{"compound": "C10H16N2O3Te4", "space_group": "C2/c", "method": "HSE06+D3(BJ)", "cell volume (Z = 4) [Å³]": 1768}
{"compound": "Ti6Ru2Zn3Cd", "space_group": "I4mm", "method": "MACE-MPA-0 (machine-learned potential)", "conventional cell volume [Å³]": 378.2, "number of formula units Z": 2}
{"compound": "RbAlPH", "space_group": "P6_3mc", "method": "revTPSS", "unit cell volume [Å³]": 174.5, "number of atoms in the cell": 8, "volume per atom [Å³]": 21.81}
{"compound": "Hf2C", "space_group": "P-3m1", "method": "DFT (r2SCAN)", "volume of the unit cell [Å³]": 49.38, "number of formula units Z": 1}
{"compound": "La2ScFeO6", "space_group": "P4/mmm", "method": "SevenNet-l3i5 (machine-learned potential)", "cell volume (10 atoms) [Å³]": 128.6, "volume per atom [Å³]": 12.86}
{"compound": "RbCdYF6", "space_group": "P312", "method": "hybrid DFT (HSE06)", "cell volume (9 atoms) [Å³]": 184.6, "volume per atom [Å³]": 20.51}
{"compound": "CsTlBaTe3", "space_group": "Cmcm", "method": "DFT (PBE)", "volume of the unit cell [Å³]": 1144, "number of formula units Z": 4, "volume per atom [Å³]": 47.67}
{"compound": "Fe5Co6Ga", "space_group": "Cmmm", "method": "DFT (PBEsol)", "volume of the conventional unit cell [Å³]": 265.9, "number of atoms in the cell": 24}
{"compound": "NbSe2I2", "space_group": "C2/m", "method": "r2SCAN+rVV10", "conventional cell volume [Å³]": 605.8, "number of atoms in the cell": 20, "volume per atom [Å³]": 30.29}
{"compound": "CaAgSb", "space_group": "P6_3mc", "method": "DFT (LDA)", "conventional cell volume (6 atoms) [Å³]": 138.2}
{"compound": "Au2Bi3", "space_group": "P6_3/mmc", "method": "DFT (r2SCAN)", "volume of the unit cell [Å³]": 274.7, "number of atoms in the cell": 10}
{"compound": "LuH2Br", "space_group": "R-3m", "method": "BEEF-vdW", "volume of the unit cell (hexagonal axes, Z = 6) [Å³]": 375.2, "volume per atom [Å³]": 15.63}
{"compound": "HfAuSiP", "space_group": "P4/nmm", "method": "DFT (PBEsol)", "unit-cell volume [Å³]": 132.0, "number of formula units Z": 2}
{"compound": "SnGe", "space_group": "R-3m", "method": "DFT (PBE)", "cell volume V (hexagonal axes) [Å³]": 362.7, "number of formula units Z": 6, "volume per atom [Å³]": 30.22}
{"compound": "CrTiCN", "space_group": "P4/mmm", "method": "DFT (LDA)", "remark": "not the ground state", "unit-cell volume (4 atoms) [Å³]": 35.11}
{"compound": "Y3S2", "space_group": "R-3m", "method": "DFT (r2SCAN)", "cell volume (hexagonal axes, 15 atoms) [Å³]": 361.9}
{"compound": "Li2V8O5N5", "space_group": "P-6m2", "method": "DFT (r2SCAN)", "volume of the conventional unit cell [Å³]": 167.0, "number of atoms in the cell": 20}
{"compound": "Pb3Ta2S4", "space_group": "R-3m", "method": "vdW-DF3-opt2", "unit-cell volume (hexagonal axes, Z = 3) [Å³]": 614.0}
{"compound": "L10 PtZn", "space_group": "P4/mmm", "method": "DFT (r2SCAN)", "cell volume (2 atoms) [Å³]": 28.30}
{"compound": "Rb2AgIrCl6", "space_group": "Fm-3m", "method": "r2SCAN+rVV10", "unit-cell volume [Å³]": 999.2, "number of formula units Z": 4, "volume per atom [Å³]": 24.98}
{"compound": "ZrPtZnIn", "space_group": "Imm2", "method": "PET-OMAD-S (machine-learned potential)", "unit cell volume [Å³]": 140.4, "number of atoms in the cell": 8, "volume per atom [Å³]": 17.55}
{"compound": "CaZrO2Se", "space_group": "Amm2", "method": "DFT (PBE)", "unit cell volume (10 atoms) [Å³]": 187.7}
{"compound": "Y3Ru2Zn", "space_group": "P4/mmm", "method": "PET-MAD-S 1.6 (machine-learned potential)", "cell volume V (6 atoms) [Å³]": 123.5}
{"compound": "CuInSTe", "space_group": "I212121", "method": "DFT (LDA)", "unit cell volume [Å³]": 388.2, "number of formula units Z": 4, "volume per atom [Å³]": 24.26}
{"compound": "ordered In0.125Ga0.875", "space_group": "I4/mmm", "method": "r2SCAN-L", "cell volume [Å³]": 315.3, "number of atoms in the cell": 16, "volume per atom [Å³]": 19.71}
{"compound": "Sr2NiCuSn4", "space_group": "Amm2", "method": "DFT (r2SCAN)", "cell volume (16 atoms) [Å³]": 397.9}
{"compound": "COSe", "space_group": "R3m", "method": "HSE06+D3", "conventional cell volume (hexagonal axes, 9 atoms) [Å³]": 230.7, "volume per atom [Å³]": 25.63}
{"compound": "NaZr6N3S6", "space_group": "P-31m", "method": "DFT (r2SCAN)", "unit-cell volume (16 atoms) [Å³]": 301.8}
{"compound": "Bi4Cd2O7I2", "space_group": "P2_1", "method": "r2SCAN+D4", "cell volume [Å³]": 619.5, "number of formula units Z": 2}
{"compound": "ordered Cd0.5Hg0.5Te", "space_group": "P3m1", "method": "r2SCAN+D3(BJ)", "volume of the conventional unit cell [Å³]": 138.7, "number of atoms in the cell": 4, "volume per atom [Å³]": 34.69}
{"compound": "HfGeO4", "space_group": "C2", "method": "HSEsol", "conventional cell volume (144 atoms) [Å³]": 1457}
{"compound": "CrTa17N9", "space_group": "P1", "method": "DFT (r2SCAN)", "volume of the unit cell [Å³]": 357.5, "number of formula units Z": 1}